Task: estimate the r²SCAN result for ScRh2Si [Cmcm].
Answer: bulk modulus 179 GPa

Q: What does r²SCAN give for ZnPd2Ta [P4/mmm]?
A: The bulk modulus is 189 GPa.

Task: estimate the r²SCAN result for Ga2CuNi3Ta2 [Pn-3m].
Answer: bulk modulus 206 GPa

Q: What does r²SCAN+rVV10 give for PbLiP3O9 [P-1]?
A: The bulk modulus is 56 GPa.